Calculated properties

vanadyl molybdate (VMoO$_5$) (Cm, #8), calculated at 600 K / r2SCAN+U / phonon frequency below which 50% of the heat is carried 75 cm^-1 / phonon frequency below which 90% of the heat is carried 338 cm^-1
PbTe$_2$ (Pa$\bar{3}$, #205), calculated at 300 K / r2SCAN+rVV10 / phonon frequency below which 50% of the heat is carried 38 cm^-1 / phonon frequency below which 90% of the heat is carried 80 cm^-1